Calculated properties

We ran r2SCAN+rVV10 shifted to the HSE06 gap on C4H6CdClN3O3S in P-1 and found that its direct absorption onset at α = 1 μm⁻¹ is 6.51 eV, its calculated E_onset − Eg is 0.23 eV, its direct absorption onset at α = 10 μm⁻¹ is 6.86 eV, its optical absorption coefficient for vertical transitions at a wavelength of 589 nm is 0.00 per μm and its maximum theoretical PV efficiency for a 0.5-micrometer-thick absorber (direct absorption only) is 0.0 %. When ScZr4In5 in P4/mmm, No. 123 is calculated with r2SCAN+D3(BJ), the average DOS within approximately ±0.2 eV of the Fermi level is 0.680 states/eV per atom. When SrC2-II in C2/c, No. 15 is calculated with r2SCAN+rVV10, the density ρ is 3.26 g cm⁻³, the decomposition energy ΔEd (compound minus competing phases) is 29 meV atom⁻¹ and the energy of cohesion is 5.93 eV per atom. Experiment gives SrC2 (tetragonal, I4/mmm) a density of 3.2 g/cm³. We ran HSE06 on the random-alloy phase of CuGa0.75B0.25Se2 in I-42d, No. 122 and found that its calculated energy band gap is 1.63 eV.